Computed values

crystal	space group	functional	remark	result
K2CdHfSe4	P2/m, No. 10	r2SCAN+rVV10	-	conventional cell volume 212.1 Å³; number of atoms in the cell 8
Ta3O7F	Cmmm	r²SCAN	-	cell volume V 265.1 Å³; number of formula units Z 2
Ba2SrLa4O9	R3, No. 146	r²SCAN	-	volume of the conventional unit cell (hexagonal axes, Z = 3) 926.8 Å³; volume per atom 19.31 Å³
Nb2CrB6	P6/mmm	PBEsol	-	unit cell volume (Z = 1) 77.68 Å³
NaCl-type scandium monosulfide	-	r²SCAN	-	unit cell volume (Z = 4) 142.0 Å³
Zr2VO5	Cc, No. 9	r2SCAN+U	-	unit-cell volume (Z = 4) 403.2 Å³
MgMnSeTe	Pmm2, No. 25	PBEsol+U	not the ground state	unit cell volume 117.0 Å³; number of atoms in the cell 4
Ag4Hg2Si2Te5Se3	P1, No. 1	r²SCAN	-	conventional cell volume 471.6 Å³; number of formula units Z 1